Calculated properties

Mo₂V₂O₁₁ (space group P1, triclinic) by r2SCAN+rVV10 → energy above the convex hull of competing phases 21 meV/atom
bismuth trioxide (space group C2/m, monoclinic) by r2SCAN+D4 (remark: with spin-orbit coupling) → energy above the convex hull of competing phases 42 meV/atom
InYbBaF₇ (space group P2/c, monoclinic) by DFT-r2SCAN (remark: with spin-orbit coupling) → energy above the convex hull of competing phases 98 meV/atom
Fe₄BiSbO₉ (space group Pmc2₁, orthorhombic) by r2SCAN+U → energy above the convex hull of competing phases 14 meV/atom
Zr3Fe3BeSi2 (space group P-62m) by DFT-r2SCAN → energy above the convex hull of competing phases 53 meV/atom, N(E_F) 0.39 per eV per atom
TlCsO₂ (space group P6₃/mmc, hexagonal) by r2SCANh (remark: with spin-orbit coupling) → energy above the convex hull of competing phases 41 meV/atom
Co7Ge (space group Im-3m) by DFT-r2SCAN → energy above the convex hull of competing phases 20 meV/atom, N(E_F) 0.78 per eV per atom
ZrSc₃N (space group P6₃/mmc, hexagonal) by DFT-r2SCAN → energy above the convex hull of competing phases 30 meV/atom, cohesive energy 5.37 eV per atom, N(E_F) 0.66 per eV per atom